PtIn2 (Fm-3m)
functional: r²SCAN
magnetic moment: 0.00 μB per atom

NiSnF₆ (nickel tin fluoride) (R3̄), under 5 GPa pressure
functional: WC+U
magnetic moment: 0.25 μB per atom

Er₂TeS₂ (Immm)
functional: r²SCAN+rVV10
remark: 4f moments left out
magnetic moment: 0.00 μB per atom

Sc6C2O2N (C2/m)
functional: GGA-PBEsol
magnetic moment: 0.00 μB per atom